Simulation summary

Compound, Space group, Method, Result
In2O7V2, Cm, r2SCAN+U and HSE06, elastic stiffness constant C46 7.4 GPa
Au3Ca2Sr, P4/mmm, r²SCAN, elastic stiffness constant C11 76.1 GPa; elastic stiffness constant C12 37.8 GPa; elastic stiffness constant C13 38.6 GPa; elastic stiffness constant C33 80.7 GPa; elastic stiffness constant C44 22.3 GPa; elastic stiffness constant C66 22.2 GPa
MgZnS2, Cm, r²SCAN, elastic stiffness constant C44 32.4 GPa; elastic stiffness constant C55 28.7 GPa; elastic stiffness constant C66 19.3 GPa; elastic stiffness constant C15 3.7 GPa; elastic stiffness constant C25 9.1 GPa; elastic stiffness constant C35 -12.3 GPa
O18Pt7Sr2, P-1, r²SCAN, elastic stiffness constant C45 9.8 GPa; elastic stiffness constant C46 -6.9 GPa; elastic stiffness constant C56 9.9 GPa
Hf5N2Zr2, C2/m, r²SCAN, elastic stiffness constant C46 -1.1 GPa
Fe4Mo6O24Zn3, P-1, r2SCAN+U, elastic stiffness constant C44 24.4 GPa; elastic stiffness constant C55 22.9 GPa; elastic stiffness constant C66 23.9 GPa; elastic stiffness constant C14 -1.2 GPa; elastic stiffness constant C15 -16.3 GPa; elastic stiffness constant C16 1.0 GPa
Ti5Co4Ir, P4/mmm, r²SCAN, elastic stiffness constant C11 298 GPa; elastic stiffness constant C12 110 GPa; elastic stiffness constant C13 118 GPa; elastic stiffness constant C33 300 GPa; elastic stiffness constant C44 95.3 GPa; elastic stiffness constant C66 92.9 GPa
GaPTeSe3, P1, r2SCAN+rVV10, elastic stiffness constant C45 0.3 GPa; elastic stiffness constant C46 3.2 GPa; elastic stiffness constant C56 0.8 GPa
AlIn6Mg5, Immm, r²SCAN, elastic stiffness constant C44 14.1 GPa; elastic stiffness constant C55 20.2 GPa; elastic stiffness constant C66 14.1 GPa
AgBa3BiO6, R-3c, r²SCAN, elastic stiffness constant C11 134 GPa; elastic stiffness constant C12 66.5 GPa; elastic stiffness constant C13 53.2 GPa; elastic stiffness constant C33 171 GPa; elastic stiffness constant C44 26.3 GPa; elastic stiffness constant C14 -6.6 GPa
AgAuInSc, F-43m, r²SCAN, elastic stiffness constant C11 117 GPa; elastic stiffness constant C12 102 GPa; elastic stiffness constant C44 63.1 GPa
MoS4Se2Te2W3, P3m1, r2SCAN+rVV10, elastic stiffness constant C11 203 GPa; elastic stiffness constant C12 51.7 GPa; elastic stiffness constant C13 11.2 GPa; elastic stiffness constant C33 50.7 GPa; elastic stiffness constant C44 15.8 GPa; elastic stiffness constant C14 -0.2 GPa